Calculated properties

With MACE-MPA-0 (machine-learned potential), we obtain for Sc2Sn2O7 [C2/m] a cell volume V of 326.3 Å³ and a number of atoms in the cell of 22.
Calculations on Cs2ZnCl3F2 [Amm2] with DFT (r2SCAN) yield a unit cell volume (Z = 2) of 436.3 Å³.
With DFT (r2SCAN), we obtain for CsAgCaTe2 [I-4m2] a volume of the conventional unit cell (Z = 2) of 376.1 Å³ and a volume per atom of 37.61 Å³.
Calculations on Zr2Ti2NbN5 [C2/m] with MACE-MPA-0 (machine-learned potential) yield a conventional cell volume (Z = 2) of 219.3 Å³.
With EAM (force field), we obtain for Pt5Cu7 [Cm] a unit cell volume of 301.4 Å³ and a number of atoms in the cell of 24.
Calculations on In3AlAs3P [P3m1] with DFT (r2SCAN) yield a cell volume V of 210.5 Å³ and a number of formula units Z of 1.
With DFT (r2SCAN), we obtain for Be4SeTe3 [P-4m2] a unit cell volume (8 atoms) of 170.3 Å³.
Calculations on Al4GaN3As2 [P1] with DFT-PBEsol yield a unit-cell volume (10 atoms) of 145.0 Å³ and a volume per atom of 14.50 Å³.
Calculations on NiTe [R3m] with DFT (r2SCAN) yield a unit cell volume (hexagonal axes, 18 atoms) of 349.6 Å³ and a volume per atom of 19.42 Å³.
With WC, we obtain for Ca3AgAl3Sn2 [P-62m] a volume of the conventional unit cell of 206.0 Å³, a number of formula units Z of 1 and a volume per atom of 22.89 Å³.
With hybrid DFT (HSE06), we obtain for HfZn3Al2Ga [C2/m] a unit cell volume of 255.6 Å³ and a number of atoms in the cell of 14.
With DFT (r2SCAN), we obtain for Ag2SbGaO4 [P-3m1] a volume of the conventional unit cell of 112.9 Å³, a number of atoms in the cell of 8 and a volume per atom of 14.11 Å³.
Calculations on TiHfC2 [R3m] with DFT (LDA) yield a volume of the conventional unit cell (hexagonal axes) of 167.3 Å³ and a number of formula units Z of 3.
Calculations on HgZnSSe [P3m1] with DFT-PBEsol yield a volume of the conventional unit cell of 191.0 Å³ and a number of atoms in the cell of 8.
With GFN1-xTB (tight binding), we obtain for TiMoSSe3 [P3m1] (remark: doubtful: it relaxed to a cell whose proportions differ from the given one's by over 8%) a unit cell volume of 230.5 Å³ and a number of formula units Z of 2.
Calculations on Ta3NbS10 [P4mm] with DFT-PBE yield a cell volume V (14 atoms) of 481.7 Å³ and a volume per atom of 34.41 Å³.
Calculations on PuSeS [P21/c] with DFT (r2SCAN) yield a volume of the unit cell (Z = 4) of 269.9 Å³.
Calculations on FeAsS [P21/c] with PET-OMAD-S (machine-learned potential) yield a unit cell volume (Z = 4) of 166.9 Å³.
Calculations on AgZn [R-3m] with DFT-PBEsol yield a cell volume (hexagonal axes, 6 atoms) of 91.91 Å³.
Calculations on YPaO4 [I41/amd] with DFT (r2SCAN) yield a unit-cell volume (24 atoms) of 308.6 Å³.
With DFT (r2SCAN), we obtain for Sc5Hf5Ge6 [Amm2] a volume of the unit cell (32 atoms) of 626.2 Å³.
With DFT (r2SCAN), we obtain for Ca5Al5Sn [P-6m2] a volume of the unit cell (11 atoms) of 277.9 Å³ and a volume per atom of 25.26 Å³.
With LAK, we obtain for wurtzite InAs a cell volume of 120.1 Å³, a number of atoms in the cell of 4 and a volume per atom of 30.04 Å³.
With DFT (r2SCAN), we obtain for pyrochlore TlTaO3 a unit cell volume (80 atoms) of 1216 Å³ and a volume per atom of 15.21 Å³.
Calculations on RbCuZrS3 [Cmcm] with vdW-DF3-opt2 yield a cell volume of 529.7 Å³ and a number of atoms in the cell of 24.
With PBE+D3(BJ), we obtain for MoSe2 [P21/m] a volume of the unit cell (Z = 4) of 241.7 Å³.
Calculations on PbSnCuSe3 [P21/m] with PET-OMat-S (machine-learned potential) yield a cell volume V of 309.9 Å³ and a number of atoms in the cell of 12.
Calculations on zinc-blende GaP [F-43m] with GFN1-xTB (tight binding) yield a volume of the conventional unit cell of 180.2 Å³ and a number of atoms in the cell of 8.
With DFT-PBEsol, we obtain for Ru4IrCo [P3m1] a conventional cell volume (6 atoms) of 78.08 Å³.
Calculations on Al2CS [R3m] with DFT-PBEsol yield a volume of the conventional unit cell (hexagonal axes, 12 atoms) of 184.1 Å³ and a volume per atom of 15.34 Å³.
With hybrid DFT (HSE06), we obtain for Mg2CdZnSeS3 [Pm] a cell volume V (8 atoms) of 187.9 Å³.
With PET-OMat-S (machine-learned potential), we obtain for K2AlH5 [P4/mmm] a unit cell volume of 127.0 Å³ and a number of atoms in the cell of 8.